Simulation summary

* TiO2-Al2O3-TeO2 glass (molar ratio 55.6:11.1:33.3): r2SCAN+rVV10 (remark: a learned potential made the glass) high-frequency dielectric constant 4.52, static dielectric constant ε_0 21.9
* Ba-Pd-In-Al compound Ba2Pd6InAl (C2/m): DFT (r2SCAN) bare Drude plasma energy 3.27 eV, lowest principal unscreened plasma frequency 3.03 eV, solar absorptance at zero transmittance 47 %, daylight transmittance of a 10 nm film 24 %, width of the photon-energy range with hyperbolic dispersion 0.00 eV, average interband ε₂ between 800 and 2500 nm 23
* KBC (P63/mmc): DFT (PBEsol) arithmetic mean of the Voigt and Reuss shear moduli 101.5 GPa, VRH-averaged elastic modulus E 239.5 GPa, C11 391.7 GPa, C12 66.37 GPa, C13 -1.58 GPa, C33 256.1 GPa
* sodium strontium tantalum oxide (Na3Sr2TaO6) (Fddd), (103) surface: DFT (r2SCAN) γ_surf 0.67 J/m^2
* Zr-Ni-Co compound Zr4NiCo (I422): DFT (PBEsol) DOS within ~0.4 eV of E_F 1.171 states/eV per atom, maximum phonon frequency at Γ (simulation cell) 216.7 cm-1
* C10H10Br2Cl4CoN2 (P-1): r2SCAN+rVV10 effective mass of holes in the a direction 28 m0
* lithium thallium osmium oxide (LiTlOs2O8) (C2/m): DFT (r2SCAN) D(E_F) with spin-orbit interaction 0.06 per eV per atom
* Sr4LaMn5O15 (P-1): r2SCAN+U net magnetization 0.00 μ_B/atom
* Sr-Pt-Ag compound Sr5Pt2Ag (I4/mcm): DFT (r2SCAN) silver electric field gradient (V_zz) -4.92 ×10²¹ V/m², EFG asymmetry parameter η at the Ag site 0.00
* dipotassium tetrabromopalladate (K2PdBr4) (P4/mmm), (100) surface, a half layer of K termination above 2 Br: r2SCAN+rVV10 γ_surf 0.24 J/m^2
* LiPdAl2 (Fm-3m): DFT (r2SCAN) Li RMS displacement per axis at 0 K 0.081 angstrom, Pd RMS displacement per axis at 0 K 0.038 angstrom, Al RMS displacement per axis at 0 K 0.052 angstrom
* amorphous Zr45Ti27Ta21Lu7 oxide: r2SCAN+rVV10 (remark: a learned potential made the glass) harmonic heat capacity at 500 K 0.494 J/g·K, harmonic heat capacity at 600 K 0.512 J/g·K
* indium sulfide (In4S3) (Pnnm), temp. 300 K: r2SCAN+rVV10 phonon thermal conductivity (κ_ph) 0.84 W m-1 K-1, κ_L (isotopically pure) 0.84 W m-1 K-1, lattice thermal conductivity at a crystallite size of 100 nm 0.65 W m-1 K-1, lattice component of thermal diffusivity 0.54 mm²/s, isochoric volumetric heat capacity 1.55 MJ/(m³ K), heat-capacity-weighted anharmonic phonon linewidth as a percentage of frequency 4.4
* orthorhombic Sr2In2O5(100)/cubic ThO2(110) interface: r2SCAN+rVV10 shortest interatomic distance across the interface 2.09 angstrom
* La6SiGe2Se3 (P-1): hybrid DFT (HSE06) theoretical electronic gap between occupied and empty levels 0.000 eV
* magnesium vanadium oxide (Mg2V4O9) (C2/c): r2SCAN+U cell volume per atom 10.1 Å^3/atom
* Ba-Rh-Sn compound BaRh2Sn (P63/mmc), (10-10) in-plane biaxial strain of -1%: DFT (r2SCAN) c-axis length 11.08 angstrom, mass per unit volume 7.684 g/cm3, mean nearest-neighbour distance 2.776 angstrom, d_min(Ba–first shell) 3.151 angstrom, maximum distance from Ba to its first-shell neighbors 3.151 angstrom, strain perpendicular to the (10-10) plane 0.614 %
* ZnIn2SnO6 (R3): DFT (r2SCAN) (remark: signs depend on the cell's orientation) NLO coefficient d11 1.90 pm/V, NLO coefficient d31 0.89 pm/V, NLO coefficient d33 -0.62 pm/V, NLO coefficient d22 0.54 pm/V
* Mn-Al compound Mn3Al5 (I4/mmm): DFT (PBEsol) current-weighted electron mean free path at 300 K 13 nm, spin polarisation of the current towards the majority spin 20 %
* tantalum iron germanide (TaFeGe) (F-43m): DFT (r2SCAN) mass per unit volume 10.86 g/cm3, decomposition energy ΔE_d (compound minus competing phases) 145 meV/atom, cohesive energy 5.63 eV/atom, density of states at the Fermi level 0.31 per eV per atom
* cadmium zinc arsenide (Cd2ZnAs2) (I41/acd): hybrid DFT (HSE06) theoretical energy gap 0.42 eV
* niobium nickel sulfide (NbNi2S3) (P21/m): r2SCAN+rVV10 theoretical E_g (1L) 0.00 eV
* Al3Se2S (P3m1), at 3 GPa: rev-vdW-DF2 B_0 53 GPa
* lanthanum bismuth telluride (La3BiTe2) (Cmmm), (010) surface: DFT (r2SCAN) γ_surf 0.46 J/m^2
* Sb34Se24Te23Ge19 glass: r2SCAN+rVV10 (remark: a learned potential made the glass) mass density ρ_m 5.449 g/cm3, tensile modulus 22.926 GPa, ⟨CN⟩ 2.800, mean bond length 2.699 angstrom, formation energy relative to the pure elements -0.026 eV/atom
* Mg-Zr-Bi compound MgZr6Bi (Amm2): DFT (r2SCAN) density of states at the Fermi level 0.92 per eV per atom
* cobalt palladium nickel nitride (CoPdNi2N) (P4/mmm): DFT (r2SCAN) (remark: not the ground state; doubtful) arithmetic mean of the Voigt and Reuss shear moduli 65.73 GPa, VRH-averaged elastic modulus E 179.0 GPa, C11 323.0 GPa, C12 164.4 GPa, C13 154.8 GPa, C33 346.5 GPa
* Mg5SeS4 (I4/mmm), electrons: HSE06 + spin-orbit coupling Seebeck coefficient at 900 K and a carrier concentration of 1e+18 cm⁻³ -588 μV K⁻¹, Seebeck coefficient at 900 K and a carrier concentration of 1e+19 cm⁻³ -391 μV K⁻¹, Seebeck coefficient at 900 K and a carrier concentration of 1e+20 cm⁻³ -202 μV K⁻¹, Seebeck coefficient at 900 K and a carrier concentration of 1e+21 cm⁻³ -66 μV K⁻¹
* scandium hafnium zirconium nitride (ScHf3Zr4N8) (R-3m): DFT (r2SCAN) mean Bader charge on scandium atoms 1.77 e, mean Bader charge on hafnium atoms 2.14 e, mean Bader charge on zirconium atoms 1.92 e, mean Bader charge on nitrogen atoms -1.99 e
* Al2O3-SiO2-Sc2O3 glass (molar ratio 30.1:49.6:20.3): a learned potential ρ_mass 2.885 g/cm3, atomic number density 78.699 atoms/nm³, average coordination number of the cations 4.616
* calcium cobalt oxide (CaCo5O10) (C2/c), temperature: 300: Boltzmann equation in r2SCAN+U mean fractional phonon linewidth ⟨Γ/ω⟩ at T = 300 K from r²SCAN+U 0.6 %
* Sn2CdBeSb2As2 (Fmm2): DFT (PBEsol) DOS within ~0.4 eV of E_F 0.129 states/eV per atom, arithmetic mean of the Voigt and Reuss shear moduli 26.71 GPa, VRH-averaged elastic modulus E 68.68 GPa, maximum phonon frequency at Γ (simulation cell) 492.1 cm-1, ΔE_mix vs. I-42m BeCdSn2As4 and I-42m BeCdSn2Sb4 21.52 meV/atom, Poisson's ratio (Voigt–Reuss–Hill average) 0.286